Calculated properties

Q: What does r2SCAN give for the (20-21) face of Ni₃Ge (P6₃/mmc) (no spin)?
A: The surface energy per unit area is 1.96 J m-2.

Task: estimate the diffusion Monte Carlo on cohesion (with LDA's fixed nodes, against r²SCAN+rVV10) result for Ba₂SrO₃ (P-3m1).
Answer: change in cohesive energy on going from DFT to diffusion QMC -0.29 eV atom⁻¹